According to r2SCAN+rVV10, SrGa2Se4 in Cccm has a Sr RMS displacement per axis at 0 K of 0.048 Å, a Ga RMS displacement per axis at 0 K of 0.044 Å and a Se RMS displacement per axis at 0 K of 0.044 Å.